Computed values

We ran r2SCAN on a disordered solid solution of Ti₃Si₀.₂₅As₀.₇₅ [P4₂/n, #86] and found that its mean absolute spin magnetic moment within Ti atomic spheres is 0.22 μ_B.

We ran r2SCAN on a disordered solid solution of Ti₅Si₁.₅Ga₁.₅ [P6₃/mcm, #193] and found that its mean absolute spin magnetic moment within Ti atomic spheres is 0.18 μ_B.